DFT results

When rhombohedral BeRb4Sb2 in R-3m, #166 is calculated with r2SCAN+rVV10, the mean electron effective mass is 0.29 m_e. When monoclinic Pt2GeO6 in C2/m, #12 is calculated with r2SCAN+rVV10, the mean electron effective mass is 0.97 m_e. When C5H4N2O2 in P21/m (at 2 GPa) is calculated with MS0 (remark: doubtful), the mean electron effective mass is 2.83 m_e. We ran r2SCAN+U+rVV10 on monoclinic MnZn2I6 in C2/m, #12 and found that its mean electron effective mass is 0.46 m_e. We ran r2SCAN on trigonal NpSc2Ba3O9 in P-3m1, #164 and found that its mean electron effective mass is 23.00 m_e. We ran r2SCAN+rVV10 on RbGa3Br8 in C2/m and found that its mean electron effective mass is 1.40 m_e. We ran optB88-vdW on Ba3In2O6 in I4/mmm and found that its mean electron effective mass is 0.30 m_e. When Ca2CdI5Br in Cm is calculated with HLE17 (remark: doubtful), the mean electron effective mass is 0.59 m_e. We ran r2SCAN+rVV10 on spinel cadmium indium selenide in Fd-3m, #227 and found that its mean electron effective mass is 0.08 m_e. Measurements on CdIn2Se4 (α, P-42m) find an electron mass of 0.15 m_e (300 K, thermoelectric power). When C16H4F6P2Se2 in P-1 (at 3 GPa) is calculated with HSE12, the mean electron effective mass is 2.74 m_e. When rhombohedral GaS (gallium(II) sulfide) in R-3m, #166 is calculated with r2SCAN, the mean electron effective mass is 0.49 m_e.